DFT results

crystal	space group	system	method	remark	result
ordered Hg0.2Cd0.8S	Cmc21	-	HSE06	-	calculated minimum direct energy gap 1.79 eV; calculated SOC-corrected band gap 1.78 eV
La15GdO24	C2	-	r2SCAN	-	electron effective mass 0.73 mₑ
Sr2FeScO5	Cmc21	at T = 300 K	r²SCAN+U	-	force from third-order IFCs as % of that from second-order IFCs at classical thermal displacements 16; percentage contribution of four-phonon processes to the scattering of heat-carrying phonons 6; percentage of lattice thermal conductivity from wave-like tunnelling 9
Lu(10-10)/RbLaO2(10-14)	-	-	r²SCAN+rVV10	this method failed a lab check: work of separation	interfacial work of separation 0.96 J/m²
PbAg2SnS4	I222	-	r2SCAN	-	ΔEf -0.39 eV per atom
Ba2Cu2BiAs	P-6m2	P-6m2-ordered, unlike-pair fraction 0%	r2SCAN	-	calculated band gap Eg 0.00 eV
Sr2CuSb	Fm-3m	-	PET-OMat-S (machine-learned potential)	-	ΔEf -0.55 eV per atom
Sc3GeTe2	C2/c	-	r2SCAN	-	EFG tensor eigenvalue Vzz for Ge -1.87 ×10²¹ V/m²; η of the EFG at Ge 0.07; absolute value of the nuclear quadrupole coupling constant of germanium 8.85 MHz; position of the highest-frequency peak in the germanium NQR spectrum 1.47 MHz
Ta3Cr8In	P3m1	-	r2SCAN	-	CIE L* 82; a* (CIELAB colour) 0.00; CIELAB yellow-blue coordinate b* -1; metric chroma C*ab 1
cubic La(100)/NbAs(001)	-	-	r²SCAN+rVV10	-	smallest cross-interface atomic separation 3.19 angstrom
CuIrSiS4	Imma	(110) surface, terminated by half a plane of Cu, with 2 S beneath	r2SCAN	-	out-of-plane displacement of outer copper atoms (positive away from the slab centre) -0.76 angstrom
In(101)/Sr-terminated orthorhombic perovskite-structured SrHfO3(010)	-	-	r²SCAN+rVV10 with HSE06 band edges	-	ΦBn 2.04 eV
K3Np2VSe6	C2/m	-	r²SCAN+rVV10	-	on-site magnetic moment m_V 2.47 μ_B
Hf2Ta5Fe6	R-3m	-	r2SCAN	-	elastic stiffness C11 305 GPa; elastic stiffness C12 93.2 GPa; elastic stiffness C13 109 GPa; elastic stiffness C33 282 GPa; elastic stiffness C44 69.3 GPa; elastic stiffness C14 -0.7 GPa
Mg2IrAg	P4/mmm	-	r2SCAN	-	ΔEf -0.31 eV per atom
Ti2GeSi2	Immm	-	PET-OMat-S (machine-learned potential)	-	ΔEf -0.47 eV per atom
orthorhombic platinum monosilicide	Pnma	substitutional silver on the silicon site, substitution level 1/16	r²SCAN+rVV10	-	D(E) averaged from about 0.4 eV below to about 0.4 eV above EF 0.206 states/eV per atom
Ba6Co7F26	Cm	-	r²SCAN+U	-	ΔEf -3.22 eV per atom
VTeSe4	C2/m	2D form, 4-layer slab	rVV10	-	cleaving energy 0.42 J/m²
HfNi4Ag	F-43m	-	r2SCAN	-	EFG tensor eigenvalue Vzz for Hf 0.00 ×10²¹ V/m²; EFG tensor eigenvalue Vzz for Ni -1.65 ×10²¹ V/m²; η of the EFG at Ni 0.00; absolute value of the nuclear quadrupole coupling constant of nickel 6.47 MHz; position of the highest-frequency peak in the nickel NQR spectrum 3.24 MHz; EFG tensor eigenvalue Vzz for Ag 0.00 ×10²¹ V/m²
zirconium monogermanide	Fm-3m	-	HSE06	doubtful: it includes the strain energy of another functional's geometry	ΔEf -0.85 eV per atom
SrCdGeS4	Ama2	-	r²SCAN+rVV10	-	Bader partial charge averaged over Sr sites 1.58 e; Bader partial charge averaged over Cd sites 0.95 e; Bader partial charge averaged over Ge sites 1.43 e; Bader partial charge averaged over S sites -0.99 e
titanium oxydifluoride	C2221	-	r²SCAN+rVV10	-	elastic stiffness C11 143 GPa; elastic stiffness C12 25.7 GPa; elastic stiffness C13 74.9 GPa; elastic stiffness C22 54.6 GPa; elastic stiffness C23 37.5 GPa; elastic stiffness C33 186 GPa
Sr2ZnPbTe4	P2/m	-	PET-OMAD-S (machine-learned potential)	-	volume 32.2 Å3/atom